G0W0@r²SCAN gives F4O5Ta3 [No. 4] (start: r²SCAN) a G_0W_0(r²SCAN) QP spectral weight Z at the Fermi energy of 0.59, a G0W0 band narrowing at the Fermi level (r2SCAN starting point) of 3 % and an occupied quasiparticle bandwidth from one-shot GW on r2SCAN of 0.52 eV.